First-principles data

r²SCAN with spin–orbit coupling run on antiferroelectric sodium cyanide (Pmmn, No. 59), electron carriers finished: absolute Seebeck coefficient S(T = 300 K) at doping level N = 1e+18 cm⁻³ = -749 μV/K, absolute Seebeck coefficient S(T = 300 K) at doping level N = 1e+19 cm⁻³ = -551 μV/K, absolute Seebeck coefficient S(T = 300 K) at doping level N = 1e+20 cm⁻³ = -353 μV/K, absolute Seebeck coefficient S(T = 300 K) at doping level N = 1e+21 cm⁻³ = -159 μV/K